formula & space group & functional & result \\
\hline
orthorhombic Cu$_3$AsTe$_4$ & Fmm2 & PET-OMAD-S (machine-learned potential) & conventional cell volume (32 atoms) 834.5 Å³; volume per atom 26.08 Å³ \\
LiTl & Pm-3m & DFT-PBEsol & volume of the conventional unit cell (Z = 1) 40.02 Å³ \\
orthorhombic IrPt$_2$Zn$_4$ & Cmmm & DFT-r2SCAN & unit cell volume 212.8 Å³; number of formula units Z 2 \\
trigonal Hf$_2$Pt$_2$S$_3$Se$_5$ & P3m1 & r2SCAN+D3(BJ) & volume of the conventional unit cell 268.5 Å³; number of formula units Z 1 \\
monoclinic Pb$_3$Si$_3$N$_8$ & Pm & DFT-PBE & volume of the unit cell (14 atoms) 203.4 Å³ \\
tetragonal BaSr$_3$Zr$_4$O$_{12}$ & P$\bar{4}$2m & DFT-r2SCAN & cell volume 284.0 Å³; number of formula units Z 1; volume per atom 14.20 Å³ \\
orthorhombic NaCuZrSe$_3$ & Cmcm & DFT-PBE & unit-cell volume (Z = 4) 539.8 Å³ \\
half-Heusler HfPtGe & - & DFT-r2SCAN & unit-cell volume (12 atoms) 230.3 Å³ \\